Calculated properties

- Al₆CoGe₂ (P6̄2m, no. 189): SevenNet-0 (machine-learned potential) cell volume 150.6 Å³, number of atoms in the cell 9
- MnSi₄Y₂ (Amm2, no. 38): DFT (r2SCAN) cell volume (Z = 2) 260.5 Å³, volume per atom 18.61 Å³
- MgO₄SrTi (Pnma, no. 62): DFT (r2SCAN) cell volume 329.0 Å³, number of formula units Z 4
- GeO₈Ti₃ (P4̄m2, no. 115): DFT (PBEsol) cell volume (Z = 1) 134.4 Å³
- AlPtY (Pnma, no. 62): DFT (r2SCAN) cell volume 235.2 Å³, number of formula units Z 4
- hcp La (P63/mmc): DFT (PBE) cell volume (2 atoms) 78.90 Å³
- ScTaGe4 (F222): MACE-MPA-0 (machine-learned potential) cell volume (Z = 4) 404.8 Å³
- Al₂LaO₆Y (Imm2, no. 44): WC cell volume 211.3 Å³, number of atoms in the cell 20, volume per atom 10.56 Å³